Calculated properties

| compound | space group | case | functional | remark | total magnetic moment per cell [μB] | largest on-site spin moment [μB] |
|---|---|---|---|---|---|---|
| BiYK₂S₄ | No. 10 | neutral antisite Y on the K sublattice (site 2 of 2), 32-atom cell | DFT (r2SCAN) | doubtful | 0.162 | 0.033 |
| SbAsO₃ | - | neutral missing Sb atom in a sheet, 30-atom cell | r²SCAN+D3(BJ)-ATM | - | 1 | 0.234 |
| FeCuBr₂I₂ | No. 1 | Te-for-I substitution (site 1 of 2), 1 in 8 | r²SCAN+rVV10 | - | 1 | 3.737 |
| Zn₂SiF₈ | No. 12 | S-for-F substitution (2-fold site), 1 in 24 | DFT (r2SCAN) | - | 1 | 0.502 |